Simulation summary

compound, space group, case, method, result
Bi1 In4 P3, "P-43m, cubic", -, GGA-PBEsol, formation enthalpy -0.07 eV per atom
P7 Sb12 Sn2, "P-3, trigonal", -, r2SCAN meta-GGA, net magnetization 0.00 μB/atom
HfTiC2, I41/amd, -, PET-OMAD-S (machine-learned potential), mean atomic volume 11.1 Å³/atom
Al1 Cu1 Ru1, "I4mm, tetragonal", -, GGA-PBEsol, lowest ω_opt(Γ) (< 0 if imaginary) 189.1 cm⁻¹
Mo1 Nb1, "Cmmm, orthorhombic", -, r2SCAN meta-GGA, net magnetization 0.00 μB/atom
α-Ta2C, -, -, GGA-PBE, lowest ω_opt(Γ) (< 0 if imaginary) 124.2 cm⁻¹
Nb1 Se2 Ta1 Te2, "Cm, monoclinic", "isolated sheet, 2 layers", PBE+D3(BJ), cleavage energy Ecl 0.65 J/m^2
Cu2 K2 Se4 Ti1, "P222, orthorhombic", -, r2SCAN meta-GGA, D_calc 4.31 g/cm³; energy above the lowest-energy combination of other phases 25 meV per atom; cohesive energy per atom 3.79 eV per atom
CaMgIn4, P4/mmm, -, r2SCAN meta-GGA, solar absorptance of a flat surface 17 %; plasmonic figure of merit −ε′/ε″ at 300 nm 1.46; reflectivity at 300 nm 68 %; daylight transmittance at a film thickness of 10 nm 20 %
As1 Te3 Y2, "P-4m2, tetragonal", -, r2SCAN+rVV10, theoretical bandgap 0.00 eV
Ge2 Rh2 Ru3 Ti3, "P4/nmm, tetragonal", -, r2SCAN meta-GGA, D_calc 9.40 g/cm³; cohesive energy per atom 5.93 eV per atom; DOS at the Fermi level 0.28 per eV per atom
Mg1 O6 Pb2 W1, "R-3, rhombohedral", "temperature: 600, bands: hse06, doping: 21", "Boltzmann transport with scattering in proportion to the density of states (r2SCAN's bands fitted to HSE06's, with spin-orbit coupling)", thermoelectric power for 10²¹ electrons/cm³ at 600 K assuming a relaxation time inversely proportional to the density of states -81 μV/K; Seebeck coefficient at 600 K and a hole concentration of 10²¹ cm⁻³ with a scattering rate proportional to the density of states 32 μV/K